{"formula": "TiIrRhSn", "sg": "I-4m2, #119", "xc": "PBEsol+DMFT", "largest paramagnetic-state d-shell local moment at long times [Bohr magnetons]": 0.094, "largest instantaneous d-shell magnetic moment [Bohr magnetons]": 1.538, "m*/m_band": 1.112}
{"formula": "CoPdZn2", "sg": "P4/mmm, #123", "case": "(110) surface, thickness t = 8.2 Å", "xc": "PBEsol+DMFT", "largest paramagnetic-state d-shell local moment at long times [Bohr magnetons]": 1.113, "largest instantaneous d-shell magnetic moment [Bohr magnetons]": 1.579, "m*/m_band": 3.084}
{"formula": "FePtPdNi5", "sg": "P4/mmm, #123", "xc": "PBEsol+DMFT", "largest paramagnetic-state d-shell local moment at long times [Bohr magnetons]": 2.604, "largest instantaneous d-shell magnetic moment [Bohr magnetons]": 2.804}
{"formula": "TiTa3SSe7", "sg": "Pm, #6", "xc": "PBEsol+DMFT", "largest paramagnetic-state d-shell local moment at long times [Bohr magnetons]": 0.220, "largest instantaneous d-shell magnetic moment [Bohr magnetons]": 1.516, "m*/m_band": 1.047}
{"formula": "Mg2CrTaN4", "sg": "P2/m, #10", "case": "under uniaxial strain of +1.5% in the [100] direction", "xc": "PBEsol+DMFT", "largest paramagnetic-state d-shell local moment at long times [Bohr magnetons]": 2.854, "largest instantaneous d-shell magnetic moment [Bohr magnetons]": 3.076}
{"formula": "Al5Pt4Mn", "sg": "P4/mmm, #123", "xc": "PBEsol+DMFT", "largest paramagnetic-state d-shell local moment at long times [Bohr magnetons]": 2.096, "largest instantaneous d-shell magnetic moment [Bohr magnetons]": 2.650}
{"formula": "Ti4Cu2O", "sg": "Fd-3m", "xc": "PBEsol+DMFT", "largest paramagnetic-state d-shell local moment at long times [Bohr magnetons]": 0.431, "largest instantaneous d-shell magnetic moment [Bohr magnetons]": 1.688}
{"formula": "Fe3Al2Si", "sg": "P-3m1, #164", "case": "+2% equibiaxial strain in (0001)", "xc": "PBEsol+DMFT", "largest paramagnetic-state d-shell local moment at long times [Bohr magnetons]": 0.361, "largest instantaneous d-shell magnetic moment [Bohr magnetons]": 1.657, "m*/m_band": 1.490}
{"formula": "MnB4", "sg": "Pnnm", "case": "+1.5% uniaxial strain along [100]", "xc": "PBEsol+DMFT", "largest paramagnetic-state d-shell local moment at long times [Bohr magnetons]": 0.428, "largest instantaneous d-shell magnetic moment [Bohr magnetons]": 1.797, "m*/m_band": 1.753}
{"formula": "CaYRh2", "sg": "Fm-3m, #225", "case": "at the lattice parameters of CaYPt2", "xc": "PBEsol+DMFT", "largest paramagnetic-state d-shell local moment at long times [Bohr magnetons]": 0.042, "largest instantaneous d-shell magnetic moment [Bohr magnetons]": 1.086, "m*/m_band": 1.070}
{"formula": "Ba2MnO4", "sg": "I4/mmm", "xc": "PBEsol+DMFT", "largest paramagnetic-state d-shell local moment at long times [Bohr magnetons]": 2.977, "largest instantaneous d-shell magnetic moment [Bohr magnetons]": 3.180}
{"formula": "ZrNi2Sn", "sg": "Fm-3m, #225", "xc": "PBEsol+DMFT", "largest paramagnetic-state d-shell local moment at long times [Bohr magnetons]": 0.062, "largest instantaneous d-shell magnetic moment [Bohr magnetons]": 0.973, "m*/m_band": 1.233}